First-principles data

r²SCAN run on Zn2AuPtMg2Sc2 in P-4m2, no. 115 finished: perceptual lightness L* = 73, a* = 7, b* (CIELAB color) = 13, CIELAB chroma = 14
r2SCAN+U shifted to the HSE06 gap run on RhNiSr2O5 in Cc, no. 9 finished: theoretical excess of the optical onset over the energy gap = 0.17 eV, direct absorption onset at α = 10 μm⁻¹ = 1.09 eV, linear absorption coefficient (direct transitions, 589 nm) = 5.9 per μm, maximum theoretical PV efficiency for a 0.5-micrometer-thick absorber (direct absorption only) = 25.8 %